First-principles data

r2SCAN run on Ir2 Li6 O7 [P-1, No. 2] finished: cohesive energy per atom with spin-orbit coupling (SOC) = 4.42 eV/atom
r2SCAN run on Pt3 S8 Ta2 [Pbam, No. 55] finished: cohesive energy per atom with spin-orbit coupling (SOC) = 5.01 eV/atom
r2SCAN+rVV10 run on C26H18N6PtS4 [P-1] finished: cohesive energy per atom with spin-orbit coupling (SOC) = 5.17 eV/atom
r2SCAN run on S6 V3 W1 [P6322, No. 182] finished: cohesive energy per atom with spin-orbit coupling (SOC) = 4.85 eV/atom
r2SCAN+rVV10 run on HfTiS6 [Pm] finished: cohesive energy per atom with spin-orbit coupling (SOC) = 4.96 eV/atom
r2SCAN run on Ca5Ir3O12 [P-62m] finished: cohesive energy per atom with spin-orbit coupling (SOC) = 5.36 eV/atom
r2SCAN run on TiW [Cmmm] finished: cohesive energy per atom with spin-orbit coupling (SOC) = 6.10 eV/atom
r2SCAN run on Ca1 Li2 O6 Os1 [P21/c, No. 14] finished: cohesive energy per atom with spin-orbit coupling (SOC) = 4.85 eV/atom